DFT results

Mn2RhTe6 (P-31m) | r²SCAN+rVV10 | maximum on-site magnetic moment: 3.60 Bohr magnetons | magnetization: 0.00 T | Fermi-level spin polarization magnitude: 0.00 % | lowest energy among non-FM spin configurations, referenced to FM: -9 meV per magnetic atom
Fr₂Sn(NH₂)₆ (P-3) | r2SCAN | size of the N NMR quadrupolar coupling C_Q: 3.28 MHz | highest N NQR frequency: 3.00 MHz
weberite-type Y₃TaO₇ (C222₁), electrons | r²SCAN + SOC | Seebeck coefficient S at T = 900 K and doping concentration 1e+18 cm⁻³: -743 uV/K | Seebeck coefficient S at T = 900 K and doping concentration 1e+19 cm⁻³: -545 uV/K | Seebeck coefficient S at T = 900 K and doping concentration 1e+20 cm⁻³: -348 uV/K | Seebeck coefficient S at T = 900 K and doping concentration 1e+21 cm⁻³: -158 uV/K
NbRh6Pt2 (C2/m) | r2SCAN | Bader volume averaged over Nb sites: 11.6 Å3 | Bader volume averaged over Rh sites: 14.2 Å3 | Bader volume averaged over Pt sites: 16.4 Å3
cubic iridium (111)/hexagonal molybdenum ditelluride (0001) | r²SCAN+rVV10 | shortest interatomic distance across the interface: 2.62 Å | interface dipole potential: 1.26 eV
Ti₄C₂SbTe (P-6m2) | PBEsol | volume: 14.6 Å^3/atom
TiCrAg (P4/nmm) | r2SCAN | largest local spin moment inside an integration sphere: 2.27 Bohr magnetons
Mo₄SiGe (I422) | PBEsol | volume: 14.6 Å^3/atom
NbAuAl (P-6m2) | r2SCAN | Nb 4d partial density of states at the Fermi level per eV per Nb atom: 1.49 | Au 5d partial density of states at the Fermi level per eV per Au atom: 0.16 | Al 3p partial density of states at the Fermi level per eV per Al atom: 0.16
TlCaMnCl₆ (P-3) | r²SCAN+U+rVV10 | absolute value of the spin moment μ_S at the Mn site (SOC included): 4.37 Bohr magnetons
Sc₆SnSe₅ (C2/m), substitutional tantalum impurity at the scandium site (Ta_Sc) (site 1 of 2), on 1 of 24 sublattice sites | PET-OMat-S (machine-learned potential) | energy of substitution: 3.40 eV
Sr₃PtSn₂ (Pnma) | r2SCAN | Fermi-level DOS including spin-orbit effects: 0.74 per eV per atom
chromium tetraboride (CrB₄) (Pnnm) | r2SCAN | ħω_max: 120 meV
MgCdZn₂TeSe₃ (Cm), +0.75% [010]/[001] shear strain | PET-MAD-S 1.6+D3(BJ) (machine-learned potential) | E_strain: 0.084 meV/atom | shear stress: 0.157 GPa
Y₃As₂Se(105) slab (Immm) | r2SCAN | WF: 3.00 eV
BiAlTeCl₄ (I-4) | r²SCAN+rVV10 | K_0: 17 GPa